crystal, symmetry, functional, remark, result
Fe2O3, No. 74, r2SCAN+U, -, unit cell volume (80 atoms) 880.8 Å³
antifluorite Li2O, -, HSE06, -, cell volume (Z = 4) 95.28 Å³
Ge9C, No. 44, PBEsol, -, unit-cell volume (Z = 2) 405.1 Å³; volume per atom 20.26 Å³
CoFe2Pt, P4/mmm, PBEsol, not the ground state, unit cell volume 47.97 Å³; number of atoms in the cell 4